DFT results

Ba2CuAu (space group Pmc21) by r2SCAN meta-GGA → imaginary part of the interband dielectric function at 0.5 eV 52, imaginary part of the interband dielectric function at 0.75 eV 37, imaginary part of the interband dielectric function at 1 eV 32, imaginary part of the interband dielectric function at 1.25 eV 25, imaginary part of the interband dielectric function at 1.5 eV 16, imaginary part of the interband dielectric function at 2 eV 12